* Nb2SiTe4 [P-1]: derived from AMSET without the carriers' screening of phonons (r2SCAN's bands fitted to HSE06's, with spin-orbit coupling), and from the phonons' Boltzmann equation (r2SCAN+rVV10) peak figure of merit with holes at 600 K for the lattice scaled from 300 K 0.286
* Cu4MgNb2Te8 [I-4m2], temperature: 300: derived from AMSET without the carriers' screening of phonons (r2SCAN's bands fitted to HSE06's, with spin-orbit coupling), and from the phonons' Boltzmann equation (r2SCAN) peak figure of merit with holes at 600 K for the lattice scaled from 300 K 0.72